{"compound": "Nb2WSiGe5", "space_group": "C2", "method": "PET-MAD-S 1.6 (machine-learned potential)", "formation energy [eV per atom]": -0.2}
{"compound": "Cs2Pb2TeS2", "space_group": "C2/m", "method": "r2SCAN+rVV10", "formation energy [eV per atom]": -0.8}
{"compound": "MgCdZr8N12", "space_group": "P2/m", "method": "r2SCAN", "formation energy [eV per atom]": -1.6}
{"compound": "HfNiC2", "space_group": "P4/nmm", "method": "r2SCAN", "formation energy [eV per atom]": -0.4}
{"compound": "AgIn6Sn", "space_group": "P4/mmm", "method": "PBEsol", "formation energy [eV per atom]": 0.0}
{"compound": "Fe7Co", "space_group": "R-3m", "method": "r2SCAN", "formation energy [eV per atom]": -0.1}
{"compound": "KLiMoCl6", "space_group": "Cc", "method": "r2SCAN+U+rVV10", "formation energy [eV per atom]": -1.6}
{"compound": "LaRhZnSi2", "space_group": "I-4m2", "method": "r2SCAN", "formation energy [eV per atom]": -0.8}
{"compound": "FeSc2RuTe6", "space_group": "Pm", "method": "r2SCAN+rVV10", "formation energy [eV per atom]": -0.7}
{"compound": "LiSr3Ti5Ta3O21", "space_group": "Cmc2_1", "method": "r2SCAN", "formation energy [eV per atom]": -3.3}
{"compound": "Al3P2Sb", "space_group": "Cm", "method": "PBEsol", "formation energy [eV per atom]": -0.4}
{"compound": "Sr2ZrTiO6", "space_group": "Pm", "method": "MACE-MPA-0 (machine-learned potential)", "formation energy [eV per atom]": -3.3}
{"compound": "Th2Tl", "space_group": "I4/mcm", "method": "r2SCAN", "formation energy [eV per atom]": -0.2}
{"compound": "Pd8Te", "space_group": "I4/mmm", "method": "r2SCAN", "formation energy [eV per atom]": -0.1}
{"compound": "Zr3N4", "space_group": "R-3m", "method": "r2SCAN", "formation energy [eV per atom]": -1.8}
{"compound": "Fe6AlMoP8Se8", "space_group": "P1", "method": "r2SCANh", "formation energy [eV per atom]": -0.2}
{"compound": "TiVMo6", "space_group": "P4/mmm", "method": "r2SCAN", "formation energy [eV per atom]": -0.1}
{"compound": "Pb3Hf2ZrO9", "space_group": "P3m1", "method": "MACE-MPA-0 (machine-learned potential)", "formation energy [eV per atom]": -2.7}
{"compound": "AlOBr", "space_group": "Pca21", "method": "r2SCAN+rVV10", "formation energy [eV per atom]": -2.4}
{"compound": "HgSb2S4", "space_group": "C2/m", "method": "vdW-DF-C09", "formation energy [eV per atom]": -0.4}
{"compound": "Rb2SrCr2O8", "space_group": "R-3m", "method": "r2SCAN", "formation energy [eV per atom]": -2.3}
{"compound": "Sc5MgZn3", "space_group": "P63/mcm", "method": "r2SCAN", "formation energy [eV per atom]": -0.2}
{"compound": "BaAg2SnSe2S2", "space_group": "C2", "method": "r2SCAN+rVV10", "formation energy [eV per atom]": -0.9}
{"compound": "Cu3CdZn2S6", "space_group": "P3m1", "method": "LDA", "remark": "doubtful: it includes the strain energy of another functional's geometry", "formation energy [eV per atom]": -0.5}